formula, space group, case, method, γ [mJ/(mol K²)]
Ti₂Te, "P6₃/mmc, No. 194", on the lattice of Pt2Te, PBEsol+DMFT, 18.540